GaInMg in F4̄3m, No. 216 by r²SCAN -> shear modulus 27.1 GPa, Young's modulus 69.2 GPa, Poisson ratio 0.28, density 5.12 g/cm³, hydrostatic bulk modulus 51.2 GPa, universal anisotropy index 0.04
In2Sn3S7 in P21/m by r²SCAN -> shear modulus 23.6 GPa, Young's modulus 58.9 GPa, Poisson ratio 0.25, density 4.83 g/cm³, hydrostatic bulk modulus 37.0 GPa, universal anisotropy index 0.65